Simulation summary

Q: What does PBEsol give for ordered Ba$_{1.5}$Ca$_{0.5}$WO$_{3}$F$_{4}$ (P1)?
A: The unit cell volume is 294.4 Å³ and the number of atoms in the cell is 20.

Task: estimate the r2SCAN result for PbBe$_{2}$GeAs$_{4}$ (I$\bar{4}$).
Answer: unit cell volume 344.6 Å³ and number of formula units Z 2